With DFT-PBEsol, we obtain for Pd2AgCu3 (P4/mmm) a cell volume (6 atoms) of 79.83 Å³ and a volume per atom of 13.30 Å³.
Calculations on WTiLi$_2$O$_6$ (P4/m, no. 83) with PBE+U yield a cell volume of 108.8 Å³ and a number of atoms in the cell of 10.
With DFT-PBE, we obtain for MnKS$_2$ (C2/c, no. 15) a unit cell volume (16 atoms) of 397.2 Å³.
With DFT-PBEsol, we obtain for Sn$_2$In$_4$Cu$_2$Ni (P-3m1, no. 164) a conventional cell volume (Z = 1) of 182.3 Å³ and a volume per atom of 20.26 Å³.
Calculations on Ag$_8$IrGe$_8$Si$_7$P$_{24}$ (Cm, no. 8) with DFT-r2SCAN yield a unit cell volume (Z = 2) of 1929 Å³.
Calculations on ordered Sn$_{0.4}$Ge$_{0.6}$Te (C2/m, no. 12) with DFT-PBE yield a volume of the unit cell of 584.3 Å³ and a number of atoms in the cell of 20.
Calculations on WVNbTi (F-43m, no. 216) with HSEsol+SOC yield a unit cell volume (16 atoms) of 246.4 Å³.
Calculations on Cr$_2$Cu$_2$Pb$_2$TeS$_5$ (Pm, no. 6) with HSEsol yield a unit cell volume of 239.0 Å³, a number of formula units Z of 1 and a volume per atom of 19.91 Å³.
Calculations on CaBi2 (Cmcm) with HSEsol yield a conventional cell volume of 358.7 Å³ and a number of formula units Z of 4.
Calculations on MgEu$_2$H$_2$O$_2$ (I4/mmm, no. 139) with r²SCAN+rVV10 yield a unit cell volume of 192.2 Å³ and a number of formula units Z of 2.
Calculations on Pb$_3$STe$_2$ (C2/m, no. 12) with DFT (LDA) yield a volume of the conventional unit cell (Z = 2) of 352.1 Å³.
Calculations on Al$_3$Ga$_5$P$_6$As$_2$ (Cm, no. 8) with DFT-PBEsol yield a unit cell volume of 666.1 Å³ and a number of formula units Z of 2.
With r²SCAN+rVV10, we obtain for CrAlO$_4$F (Cmc2$_1$, no. 36) a volume of the unit cell (28 atoms) of 368.2 Å³ and a volume per atom of 13.15 Å³.
With PET-MAD-S 1.6+D3(BJ) (machine-learned potential), we obtain for BeMgSe$_2$ (I-42d, no. 122) a unit cell volume (Z = 4) of 335.6 Å³ and a volume per atom of 20.97 Å³.
With MACE-MPA-0 (machine-learned potential), we obtain for AuCuFe2Bi2 (P-4m2) (remark: doubtful: it relaxed to a cell whose proportions differ from the given one's by over 8%) a conventional cell volume of 113.3 Å³ and a number of formula units Z of 1.
Calculations on K$_2$Mg(CO$_3$)$_2$ (dipotassium magnesium dicarbonate) (R-3m, no. 166) with revTPSS yield a unit cell volume (hexagonal axes) of 405.9 Å³, a number of formula units Z of 3 and a volume per atom of 12.30 Å³.
Calculations on Sn$_2$SiGe$_3$ (P3m1, no. 156) with PET-MAD-S 1.6 (machine-learned potential) yield a unit cell volume of 158.0 Å³ and a number of formula units Z of 1.
With PET-OMAD-S (machine-learned potential), we obtain for perovskite barium zirconium trisulfide a unit cell volume of 487.1 Å³ and a number of atoms in the cell of 20.
Calculations on ReAg$_3$Br$_7$ (Cm, no. 8) with r²SCAN+rVV10 yield a volume of the conventional unit cell (22 atoms) of 621.9 Å³ and a volume per atom of 28.27 Å³.
Calculations on Pd (palladium) with DFT-PBE yield a unit cell volume of 61.22 Å³ and a number of atoms in the cell of 4.
With DFT-r2SCAN, we obtain for Ta$_3$O (C2/m, no. 12) a unit cell volume (8 atoms) of 117.1 Å³.
With SCAN+rVV10, we obtain for Al$_5$GaAs$_6$ (P-4m2, no. 115) a cell volume V of 272.3 Å³ and a number of atoms in the cell of 12.
Calculations on LiCN$_4$H$_2$O (P-1, no. 2) with r²SCAN+D3(BJ) yield a unit cell volume (Z = 2) of 177.2 Å³ and a volume per atom of 9.843 Å³.
Calculations on BaPbCaWO6 (I-4) with DFT-PBE yield a volume of the conventional unit cell (20 atoms) of 297.2 Å³ and a volume per atom of 14.86 Å³.